Computed values

Ag3AsO4 (P-43n), neutral vacancy on the oxygen sublattice (V(O)), under oxygen-rich conditions / HSE06 / defect formation enthalpy ΔH_f 1.8 eV
HfSn2S3Se3, neutral vacancy on the sulfur sublattice (V(S)) (next to 1 Hf and 2 Sn) in a sheet, 27-atom supercell, referenced to the pure elements / r²SCAN / defect formation enthalpy ΔH_f 2.2 eV
MnCr2Se4 (Fd-3m), neutral interstitial oxygen (O(i)), 28-atom supercell, referenced to the pure elements / MS0 (remark: doubtful: it includes the strain energy of another functional's geometry) / defect formation enthalpy ΔH_f -0.5 eV
Ca2Pt6Si3 (P31m), neutral Pt vacancy (10-fold site), 33-atom cell, from the pure elements / MACE-MPA-0 (machine-learned potential) / defect formation enthalpy ΔH_f 1.5 eV